Calculated properties

vanadium(III) oxyfluoride (VOF) (space group Pmmn, no. 59) / r2SCAN+rVV10 / ferromagnetic stabilization energy at fixed geometry -7.3 meV per magnetic atom / Δ(E_↑↓ − E_↑↑) per 1% increase in cell volume -0.81 meV per magnetic atom / volume expansion with ferromagnetically aligned spins relative to antiferromagnetically aligned spins -0.82 % / local moment size ratio m_FM/m_AFM 1.02 / absolute change in the FM–AFM energy difference for a 1% volume increase 0.81 meV per magnetic atom / magnitude of the volume change needed to make the two magnetic orders degenerate 4.4 %
K₂MoF₅ (space group P4/mmm, no. 123) / r2SCAN+U / ferromagnetic stabilization energy at fixed geometry -31.8 meV per magnetic atom / Δ(E_↑↓ − E_↑↑) per 1% increase in cell volume 0.43 meV per magnetic atom / volume expansion with ferromagnetically aligned spins relative to antiferromagnetically aligned spins 0.23 % / local moment size ratio m_FM/m_AFM 1.00 / proportion of the energy gain from antiparallel spin ordering removed by expanding the cell volume by 1% 1.3 % / energy difference E_FM − E_AFM at the same geometry 32 meV per magnetic atom
Bi₅Mn₃Fe₃O₁₈ (space group P1, no. 1) / r2SCAN+U / ferromagnetic stabilization energy at fixed geometry -2.4 meV per magnetic atom / Δ(E_↑↓ − E_↑↑) per 1% increase in cell volume 0.49 meV per magnetic atom / volume expansion with ferromagnetically aligned spins relative to antiferromagnetically aligned spins 0.10 % / local moment size ratio m_FM/m_AFM 1.01 / absolute change in the FM–AFM energy difference for a 1% volume increase 0.49 meV per magnetic atom / magnitude of the volume change needed to make the two magnetic orders degenerate 1.5 %
Li₂CoCrO₄ (space group R3̄m, no. 166) / r2SCAN+U / ferromagnetic stabilization energy at fixed geometry -90.1 meV per magnetic atom / Δ(E_↑↓ − E_↑↑) per 1% increase in cell volume 4.56 meV per magnetic atom / volume expansion with ferromagnetically aligned spins relative to antiferromagnetically aligned spins 0.73 % / local moment size ratio m_FM/m_AFM 1.02
Li₂FeCrO₄ (space group C2/m, no. 12) / r2SCAN+U / ferromagnetic stabilization energy at fixed geometry -47.1 meV per magnetic atom / Δ(E_↑↓ − E_↑↑) per 1% increase in cell volume 1.68 meV per magnetic atom / local moment size ratio m_FM/m_AFM 1.01 / volume expansion with ferromagnetically aligned spins relative to antiferromagnetically aligned spins 0.57 % / proportion of the energy gain from antiparallel spin ordering removed by expanding the cell volume by 1% 3.6 % / energy difference E_FM − E_AFM at the same geometry 47 meV per magnetic atom